According to r2SCAN with HSE06 band edges, Tm on ZnO(10-10) (remark: this method failed its lab check; 4f levels left out) has a barrier height Φ_Bp of 2.50 eV. At the r2SCAN with HSE06 band edges level, Cd2SeTe (001) with a Cu overlayer (remark: this method failed a lab check: a barrier's change between two contacts on one III–V crystal; this method failed a lab check: a barrier's change between two nitrides or other such compounds on Si or Ge) shows a barrier height Φ_Bp of 1.06 eV. At the r2SCAN with hybrid band edges level, 4H-SiC with a Ga0.8La0.2O1.5 overlayer (remark: a learned potential made the glass) shows a VBO (semiconductor − the insulator) of 2.38 eV. According to r2SCAN with HSE06 band edges, crystalline Hf3AlN4 on ZrO2 (remark: a learned potential made the glass; doubtful) has a barrier height Φ_Bp of 3.097 eV. At the r2SCAN with HSE06 band edges level, largely disordered Ba on Al2O3, interfacial oxygen 4.5 nm⁻² (remark: a learned potential made the glass; doubtful) shows a barrier height Φ_Bp of 5.376 eV. According to r2SCAN with HSE06 band edges, crystalline Ta3HfN4 on amorphous ZrO2 with 4.5 O/nm² between them (remark: a learned potential made the glass; doubtful) has a barrier height Φ_Bp of 3.768 eV. At the r2SCAN with hybrid band edges level, GaN with a Hf0.9Be0.1O1.9 overlayer (remark: a learned potential made the glass) shows a VBO (semiconductor − the insulator) of 1.08 eV. At the r2SCAN with hybrid band edges level, GaP with a TixZr1−xO2 (x = 0.9) overlayer (remark: a learned potential made the glass; this method failed its lab check) shows a VBO (semiconductor − the insulator) of 2.413 eV. At the r2SCAN with hybrid band edges level, 4H-SiC with a Ba0.6Si0.4O1.4 overlayer (remark: a learned potential made the glass) shows a VBO (semiconductor − the insulator) of 2.07 eV. At the r2SCAN with HSE06 band edges level, AgGa on SiO2 (remark: a learned potential made the glass; doubtful) shows a barrier height Φ_Bp of 5.131 eV. At the r2SCAN with HSE06 band edges level, crystalline HfTiC2 on amorphous Al2O3 with 7 O/nm² between them (remark: a learned potential made the glass; doubtful) shows a barrier height Φ_Bp of 4.277 eV. According to r2SCAN with HSE06 band edges, BaTi on ZrO2 (remark: a learned potential made the glass; doubtful) has a barrier height Φ_Bp of 4.355 eV. At the r2SCAN with HSE06 band edges level, MoSn on ZrO2 (remark: a learned potential made the glass; doubtful) shows a barrier height Φ_Bp of 3.501 eV. According to r2SCAN with HSE06 band edges, crystalline W3Ag on ZrO2, interfacial oxygen 4.5 nm⁻² (remark: a learned potential made the glass; doubtful) has a barrier height Φ_Bp of 3.422 eV. At the r2SCAN+rVV10 with HSE06 band edges level, tetragonal Sr2Nb5O9 (001)/orthorhombic Zn2SnO4 (010) [spinel (110)] (remark: this method failed a lab check: a barrier's change between two metals on one substrate) shows a barrier height Φ_Bp of 2.76 eV. At the r2SCAN with HSE06 band edges level, Ti3Ca on amorphous ZrO2 (remark: a learned potential made the glass; doubtful) shows a barrier height Φ_Bp of 4.38 eV.